1. Pa₂V (#191): r2SCAN total magnetic moment per formula unit 0.00 μB
2. HgO (P63/mcm): r2SCAN+rVV10 total magnetic moment per formula unit 0.00 μB
3. CsZnI₃ (#36): r2SCAN+rVV10 total magnetic moment per formula unit 0.00 μB
4. tin(II) bromide (SnBr₂) (#31): r2SCAN+rVV10 total magnetic moment per formula unit 0.00 μB
5. La₃FeN₅ (#140): r2SCAN total magnetic moment per formula unit 0.00 μB
6. Ba₂MnSiO₆ (#4): r2SCAN+U total magnetic moment per formula unit 0.00 μB
7. Cs₁₂Ag₆F₁₉ (#1): HSE06 total magnetic moment per formula unit 1.00 μB
8. Ru₃Cu₂Ag (#156): LDA (VWN) total magnetic moment per formula unit 0.00 μB
9. ZrTi₆Sn₄ (#194): r2SCAN+rVV10 total magnetic moment per formula unit 0.79 μB
10. CaMg₂Sb₂ (#164): r2SCAN total magnetic moment per formula unit 0.00 μB
11. NbMo₆Se₈ (#1): PBEsol (remark: the magnetic order is undecided) total magnetic moment per formula unit 0.00 μB
12. Sr₂CaSnSe₄ (#65): r2SCAN+rVV10 total magnetic moment per formula unit 0.00 μB